Ga6PAs5 (Cm) by PET-OMat-S (machine-learned potential) => unit-cell volume (Z = 2) 559.1 Å³, volume per atom 23.30 Å³
HfZrTa2O8 (#47) by MACE-MPA-0 (machine-learned potential) => cell volume 150.2 Å³, number of formula units Z 1
VPt8 (I4/mmm) by r2SCAN => unit cell volume (18 atoms) 269.5 Å³
Cu2RhSiSe4 (#121) by HSE06 => cell volume 344.6 Å³, number of formula units Z 2